* FORb3 (C2/c, #15): r²SCAN+rVV10 conduction-band effective mass 0.53 m_e
* LuTi2Mn3 (P4/mmm): DFT-PBEsol volumetric mass density 8.380 g/cm3, mean nearest-neighbor separation 2.589 Å, a 3.050 Å, length of lattice vector c 9.279 Å, Lu-site bond length averaged over the 14 nearest neighbours 2.955 Å
* Cl11KTa2 (P-1, #2): r²SCAN+rVV10 ΔHf -1.8 eV/atom
* AgCu2S4Sb (I-42m, #121), Cu antisite on the Sb site: r²SCAN with HSE06 band edges (remark: further charges may be stable) unpaired electron number in the q = 0 state 2, unpaired electron number in the q = -1 state 1
* Ba3Sc2S6 (I4/mmm), at 300 K: r²SCAN+rVV10 ω at 50% κph accumulation 81 cm⁻¹, ω at 90% κph accumulation 281 cm⁻¹
* KPt5 (P6/mmm, #191): DFT-r2SCAN G 72 GPa, tensile modulus 187 GPa
* Ag2GeMgTe4 (I-42m, #121): r²SCAN+rVV10 and r²SCAN Fröhlich coupling constant α for electrons 0.112, electron polaron stabilization energy 2.6 meV, electron polaron effective mass 0.084 m_e, dimensionless Fröhlich hole–phonon coupling constant 0.251, stabilisation energy of the hole polaron 5.9 meV, polaron-renormalized hole effective mass 0.47 m_e
* GaN4Ti8 (I4/m, #87): DFT-r2SCAN ΔHf -1.4 eV/atom